Simulation summary

Task: estimate the r²SCAN result for K2ScTlI6 (R3, No. 146).
Answer: unit-cell volume (hexagonal axes, Z = 3) 1358 Å³

Q: What does r²SCAN give for radium fluoride (Fm-3m, No. 225)?
A: The unit cell volume is 261.0 Å³, the number of formula units Z is 4 and the volume per atom is 21.75 Å³.

Q: What does MS2 give for Ta11V4 (P42/mnm, No. 136)?
A: The volume of the conventional unit cell (Z = 2) is 500.4 Å³.

Q: What does PET-OMat-S (machine-learned potential) give for MoNi (P4/mmm, No. 123)?
A: The volume of the unit cell is 26.24 Å³, the number of formula units Z is 1 and the volume per atom is 13.12 Å³.

Task: estimate the HSE06 result for MgHg2Cd2S5 (Imm2, No. 44).
Answer: unit cell volume (20 atoms) 501.6 Å³

Q: What does r²SCAN give for LiGaO2 (Pna21)?
A: The cell volume is 171.5 Å³, the number of atoms in the cell is 16 and the volume per atom is 10.72 Å³.

Task: estimate the r²SCAN result for Nb12Ga3Ge (Pmmm, No. 47).
Answer: unit cell volume (Z = 1) 274.6 Å³

Task: estimate the PET-OMat-S (machine-learned potential) result for LiPd4AgAl2 (R-3m).
Answer: volume of the unit cell (hexagonal axes) 351.6 Å³ and number of atoms in the cell 24

Task: estimate the r²SCAN result for NaLiNiO2 (P3m1, No. 156).
Answer: unit cell volume 52.09 Å³ and number of atoms in the cell 5

Q: What does r²SCAN give for Th2N2Se (P-3m1, No. 164)?
A: The cell volume is 101.7 Å³ and the number of formula units Z is 1.

Q: What does EAM (force field) give for TiNi5Cu10 (Cmmm, No. 65)?
A: The unit cell volume (32 atoms) is 377.0 Å³.

Q: What does PBEsol give for Rb2Ge2Cl3Br3 (P-4m2)?
A: The conventional cell volume is 299.8 Å³ and the number of formula units Z is 1.